DFT results

monoclinic HfO₂, Al incorporated on the Hf sublattice complexed with Sn incorporated on the Hf sublattice | DFT-HSE06 (remark: the host may rearrange around Al_Hf–Sn_Hf(+1); the host may rearrange around Al_Hf(+1)) | E_bind (Fermi level at the host's own trapped hole's level, positive if bound): 0.10 eV